r2SCAN+U run on CoO (P-3m1) finished: unit cell volume (64 atoms) = 633.6 Å³
r2SCAN+U run on ilmenite cadmium metastannate finished: unit cell volume (hexagonal axes) = 390.0 Å³, number of atoms in the cell = 30
DFT (r2SCAN) run on tetragonal SnAl2ZnN4 (I-42m) finished: unit cell volume = 189.4 Å³, number of atoms in the cell = 16, volume per atom = 11.84 Å³
PET-MAD-S 1.6 (machine-learned potential) run on Ti3MoWAl (I4/mmm) finished: unit cell volume (Z = 4) = 385.3 Å³, volume per atom = 16.05 Å³
DFT (PBEsol) run on tetragonal Rh2RuHfB (P4/mmm) finished: unit cell volume (Z = 1) = 67.60 Å³, volume per atom = 13.52 Å³
DFT-LDA run on monoclinic Zn2HgCdTe4 (Pm) finished: unit cell volume = 237.5 Å³, number of formula units Z = 1, volume per atom = 29.69 Å³
PBE+D3(BJ) run on monoclinic Mo2WS6 (Cm) finished: unit cell volume (Z = 2) = 310.3 Å³, volume per atom = 17.24 Å³
DFT-LDA run on rhombohedral potassium trichloride (R-3m) finished: unit cell volume (hexagonal axes) = 423.5 Å³, number of formula units Z = 3
r2SCAN+rVV10 run on orthorhombic Nb4NiTe4 (Pbam) finished: unit cell volume = 931.3 Å³, number of formula units Z = 4
DFT (r2SCAN) run on monoclinic Ti2ThN4 (C2/c) finished: unit cell volume (28 atoms) = 363.4 Å³
DFT-LDA run on trigonal AcLi2NaP2 (P-3m1) finished: unit cell volume = 115.0 Å³, number of atoms in the cell = 6
r2SCAN+rVV10 run on trigonal PdAg2Rb3Br9 (P-3m1) finished: unit cell volume (15 atoms) = 444.0 Å³
PET-OMat-S (machine-learned potential) run on L10 GaTi finished: unit cell volume (2 atoms) = 31.51 Å³
hybrid DFT (HSE06) run on tetragonal Ga3AlRh6Fe2 (I4mm) finished: unit cell volume = 322.3 Å³, number of formula units Z = 2, volume per atom = 13.43 Å³
r2SCAN+rVV10 run on monoclinic Ce3SrS6 (P2_1/m) finished: unit cell volume (Z = 2) = 516.2 Å³
DFT (r2SCAN) run on tetragonal Cu2Rh4Zr5Hf (I4mm) finished: unit cell volume = 418.6 Å³, number of formula units Z = 2, volume per atom = 17.44 Å³
GAM run on monoclinic HgCd2Se3 (Cc) finished: unit cell volume (Z = 4) = 766.8 Å³, volume per atom = 31.95 Å³
DFT (r2SCAN) run on Ba2HgO2Cl2 (C2/m) finished: unit cell volume (14 atoms) = 348.5 Å³, volume per atom = 24.89 Å³
DFT (r2SCAN) run on tetragonal zirconium dialuminide (I4_1/amd) finished: unit cell volume (Z = 8) = 429.9 Å³, volume per atom = 17.91 Å³
DFT (r2SCAN) run on cubic Pb3IrSr (Pm-3m) finished: unit cell volume = 155.1 Å³, number of atoms in the cell = 5
DFT (r2SCAN) run on hexagonal BaAs2 (P6/mmm) finished: unit cell volume (Z = 1) = 85.97 Å³, volume per atom = 28.66 Å³
HSE12s run on orthorhombic Ga2AlZnBa (Imm2) finished: unit cell volume (10 atoms) = 225.5 Å³
DFT (r2SCAN) run on cubic InCd2Pd (F-43m) finished: unit cell volume = 306.6 Å³, number of atoms in the cell = 16, volume per atom = 19.16 Å³
DFT (r2SCAN) run on rhombohedral Pb2BaP2 (R-3m) finished: unit cell volume (hexagonal axes, Z = 3) = 470.2 Å³
rSCAN run on trigonal IrRh (P-3m1) finished: unit cell volume = 56.34 Å³, number of formula units Z = 2
DFT-LDA run on tetragonal Tl2SCl4Br2 (I4/mmm) finished: unit cell volume (18 atoms) = 438.8 Å³
DFT (PBE) run on tetragonal Ra2CsBr5 (I4/mcm) finished: unit cell volume = 1356 Å³, number of formula units Z = 4
r2SCAN+D4 run on tetragonal AlInAu2Se4 (I-4) finished: unit cell volume = 409.6 Å³, number of formula units Z = 2
DFT (r2SCAN) run on tetragonal HgAgPtPd (I4/mmm) finished: unit cell volume = 267.8 Å³, number of atoms in the cell = 16
DFT (PBEsol) run on L21 AlVMn2 finished: unit cell volume (Z = 4) = 189.3 Å³
PET-OMAD-S (machine-learned potential) run on Ga4NAs3 (Pmm2) finished: unit cell volume = 154.6 Å³, number of formula units Z = 1
rev-vdW-DF2 run on orthorhombic Zr2P2TeSe (Imm2) finished: unit cell volume (12 atoms) = 249.0 Å³, volume per atom = 20.75 Å³